When C20H14Br4N6O6 (space group P-1) is calculated with r²SCAN+rVV10, the electrons per atom (filled shells, N 2p) is 3.2, the band centre from the valence band top (filled shells, N 2p) is -4.38 eV, the electrons per atom (filled shells, Br 4p) is 4.9 and the band centre from the valence band top (filled shells, Br 4p) is -2.79 eV.

We ran r2SCAN on Y2NiPt3Al2 (space group P3m1) and found that its electrons per atom (filled shells, Y 4d) is 2.0, its band centre from the Fermi level (filled shells, Y 4d) is -2.77 eV, its electrons per atom (filled shells, Ni 3d) is 8.9, its band centre from the Fermi level (filled shells, Ni 3d) is -1.49 eV, its electrons per atom (filled shells, Pt 5d) is 9.0 and its band centre from the Fermi level (filled shells, Pt 5d) is -3.68 eV.